First-principles data

crystal; symmetry; experimental value; functional; result
MnAu3In intermetallic; #11; -; r2SCAN; "convex hull distance ΔE_hull 47 meV/atom; energy of cohesion 3.42 eV atom⁻¹; Fermi-level density of states 0.26 per eV per atom; Sommerfeld parameter γ from the bare DOS at E_F 3.05 mJ/(mol K²); density 14.12 g/cm^3; spin-orbit-corrected formation energy per atom -0.254 eV atom⁻¹"
LiMgPb2 intermetallic; #123; -; r2SCAN; "convex hull distance ΔE_hull 16 meV/atom; energy of cohesion 2.44 eV atom⁻¹; Fermi-level density of states 0.32 per eV per atom; Sommerfeld parameter γ from the bare DOS at E_F 3.08 mJ/(mol K²); density 7.68 g/cm^3; spin-orbit-corrected formation energy per atom -0.217 eV atom⁻¹"
Ti2IrCu intermetallic; #225; -; r2SCAN; "convex hull distance ΔE_hull 39 meV/atom; energy of cohesion 5.65 eV atom⁻¹; Fermi-level density of states 0.95 per eV per atom; Sommerfeld parameter γ from the bare DOS at E_F 8.96 mJ/(mol K²); density 10 g/cm^3; spin-orbit-corrected formation energy per atom -0.551 eV atom⁻¹"
tungsten molybdenum manganese boride (W2MoMnB4); #25; -; r2SCAN; "convex hull distance ΔE_hull 8 meV/atom; energy of cohesion 6.63 eV atom⁻¹; Fermi-level density of states 0.30 per eV per atom; Sommerfeld parameter γ from the bare DOS at E_F 5.68 mJ/(mol K²); density 11.74 g/cm^3; spin-orbit-corrected formation energy per atom -0.426 eV atom⁻¹"
barium indium tin bromide (BaInSn2Br8); #10; -; r2SCAN+rVV10; "convex hull distance ΔE_hull 116 meV/atom; energy of cohesion 3.14 eV atom⁻¹; Fermi-level density of states 0.22 per eV per atom; Sommerfeld parameter γ from the bare DOS at E_F 6.1 mJ/(mol K²); density 4.37 g/cm^3; spin-orbit-corrected formation energy per atom -1.163 eV atom⁻¹"
MgPt6Zn8; R-3; -; r2SCAN; "convex hull distance ΔE_hull 99 meV/atom; energy of cohesion 3.67 eV atom⁻¹; Fermi-level density of states 0.35 per eV per atom; Sommerfeld parameter γ from the bare DOS at E_F 12.3 mJ/(mol K²); density 11.71 g/cm^3; spin-orbit-corrected formation energy per atom -0.474 eV atom⁻¹"
orthorhombic Ba2EuCu3O7; -; -; r2SCAN; "convex hull distance ΔE_hull 1 meV/atom; energy of cohesion 4.84 eV atom⁻¹; Fermi-level density of states 0.23 per eV per atom; Sommerfeld parameter γ from the bare DOS at E_F 6.9 mJ/(mol K²); density 6.95 g/cm^3"
iron telluride (Fe5Te4); #12; -; r2SCAN; "convex hull distance ΔE_hull 51 meV/atom; energy of cohesion 3.67 eV atom⁻¹; Fermi-level density of states 0.38 per eV per atom; Sommerfeld parameter γ from the bare DOS at E_F 8.01 mJ/(mol K²); density 7.21 g/cm^3; spin-orbit-corrected formation energy per atom -0.064 eV atom⁻¹"
HfMnRuPt intermetallic; #216; -; r2SCAN; "convex hull distance ΔE_hull 83 meV/atom; energy of cohesion 6.12 eV atom⁻¹; Fermi-level density of states 0.23 per eV per atom; Sommerfeld parameter γ from the bare DOS at E_F 2.12 mJ/(mol K²); density 13.76 g/cm^3; spin-orbit-corrected formation energy per atom -0.729 eV atom⁻¹"
manganese diboride (MnB2); #71; "MnB2 (P6/mmm): Sommerfeld coefficient = 4.44 mJ/(mol K²); MnB2 (hexagonal, P6/mmm): density = 5.3 g/cm³ (298 K)"; r2SCAN; "convex hull distance ΔE_hull 148 meV/atom; energy of cohesion 5.39 eV atom⁻¹; Fermi-level density of states 0.17 per eV per atom; Sommerfeld parameter γ from the bare DOS at E_F 1.23 mJ/(mol K²); density 5.77 g/cm^3"
LaRhIr2Al4; R-3m; -; r2SCAN; "convex hull distance ΔE_hull 50 meV/atom; energy of cohesion 5.70 eV atom⁻¹; Fermi-level density of states 0.35 per eV per atom; Sommerfeld parameter γ from the bare DOS at E_F 6.56 mJ/(mol K²); density 8.77 g/cm^3; spin-orbit-corrected formation energy per atom -0.936 eV atom⁻¹"
thallium americium chloride (TlAm2Cl6); #162; -; r2SCAN+rVV10; "convex hull distance ΔE_hull 74 meV/atom; energy of cohesion 3.91 eV atom⁻¹; Fermi-level density of states 0.64 per eV per atom; Sommerfeld parameter γ from the bare DOS at E_F 13.50 mJ/(mol K²); density 5.07 g/cm^3; spin-orbit-corrected formation energy per atom -2.164 eV atom⁻¹"
tungsten nickel phosphide (W3NiP4); #6; -; r2SCAN; "convex hull distance ΔE_hull 103 meV/atom; energy of cohesion 5.63 eV atom⁻¹; Fermi-level density of states 0.59 per eV per atom; Sommerfeld parameter γ from the bare DOS at E_F 11.12 mJ/(mol K²); density 10.83 g/cm^3; spin-orbit-corrected formation energy per atom -0.347 eV atom⁻¹"
YRh2Ir3 intermetallic; #191; -; r2SCAN; "convex hull distance ΔE_hull 87 meV/atom; energy of cohesion 6.43 eV atom⁻¹; Fermi-level density of states 1.06 per eV per atom; Sommerfeld parameter γ from the bare DOS at E_F 15.00 mJ/(mol K²); density 14.24 g/cm^3; spin-orbit-corrected formation energy per atom -0.389 eV atom⁻¹"
strontium yttrium nickel silicide (SrYNi2Si4); #38; -; r2SCAN; "convex hull distance ΔE_hull 34 meV/atom; energy of cohesion 4.93 eV atom⁻¹; Fermi-level density of states 0.35 per eV per atom; Sommerfeld parameter γ from the bare DOS at E_F 6.56 mJ/(mol K²); density 4.92 g/cm^3"
vanadium tungsten ruthenium boride (VW2Ru5B2); #127; -; r2SCAN; "convex hull distance ΔE_hull 41 meV/atom; energy of cohesion 6.71 eV atom⁻¹; Fermi-level density of states 0.38 per eV per atom; Sommerfeld parameter γ from the bare DOS at E_F 8.9 mJ/(mol K²); density 12.65 g/cm^3; spin-orbit-corrected formation energy per atom -0.260 eV atom⁻¹"
Pd9PtAu2; P4/mmm; -; r2SCAN; "convex hull distance ΔE_hull 6 meV/atom; energy of cohesion 4.16 eV atom⁻¹; Fermi-level density of states 1.26 per eV per atom; Sommerfeld parameter γ from the bare DOS at E_F 35.6 mJ/(mol K²); density 13.91 g/cm^3; spin-orbit-corrected formation energy per atom -0.049 eV atom⁻¹"
YRhGa4Al intermetallic; #123; -; r2SCAN; "convex hull distance ΔE_hull 76 meV/atom; energy of cohesion 4.10 eV atom⁻¹; Fermi-level density of states 0.26 per eV per atom; Sommerfeld parameter γ from the bare DOS at E_F 4.20 mJ/(mol K²); density 6.58 g/cm^3"
Ta4W intermetallic; #87; -; r2SCAN; "convex hull distance ΔE_hull 1 meV/atom; energy of cohesion 8.01 eV atom⁻¹; Fermi-level density of states 1.01 per eV per atom; Sommerfeld parameter γ from the bare DOS at E_F 11.85 mJ/(mol K²); density 17.15 g/cm^3; spin-orbit-corrected formation energy per atom -0.050 eV atom⁻¹"
hafnium tungsten selenide (Hf9W4Se); #194; -; r2SCAN; "convex hull distance ΔE_hull 6 meV/atom; energy of cohesion 6.81 eV atom⁻¹; Fermi-level density of states 0.73 per eV per atom; Sommerfeld parameter γ from the bare DOS at E_F 23.9 mJ/(mol K²); density 14.13 g/cm^3; spin-orbit-corrected formation energy per atom -0.262 eV atom⁻¹"
Y6GeTe2Se3; #12; -; r2SCAN+rVV10; "convex hull distance ΔE_hull 28 meV/atom; energy of cohesion 5.38 eV atom⁻¹; Fermi-level density of states 0.38 per eV per atom; Sommerfeld parameter γ from the bare DOS at E_F 10.9 mJ/(mol K²); density 5.89 g/cm^3; spin-orbit-corrected formation energy per atom -1.777 eV atom⁻¹"
Rh2Pd3Pt2 intermetallic; #2; -; r2SCAN; "convex hull distance ΔE_hull 40 meV/atom; energy of cohesion 4.92 eV atom⁻¹; Fermi-level density of states 1.13 per eV per atom; Sommerfeld parameter γ from the bare DOS at E_F 18.69 mJ/(mol K²); density 14.66 g/cm^3; spin-orbit-corrected formation energy per atom 0.010 eV atom⁻¹"
Sr12InGa6 intermetallic; #204; -; r2SCAN; "convex hull distance ΔE_hull 78 meV/atom; energy of cohesion 2.48 eV atom⁻¹; Fermi-level density of states 0.91 per eV per atom; Sommerfeld parameter γ from the bare DOS at E_F 40.9 mJ/(mol K²); density 3.72 g/cm^3"
magnesium protactinium sulfide (MgPa8S17); #12; -; r2SCAN; "convex hull distance ΔE_hull 0.0 meV/atom; energy of cohesion 5.87 eV atom⁻¹; Fermi-level density of states 0.33 per eV per atom; Sommerfeld parameter γ from the bare DOS at E_F 20.0 mJ/(mol K²); density 6.81 g/cm^3; spin-orbit-corrected formation energy per atom -1.911 eV atom⁻¹"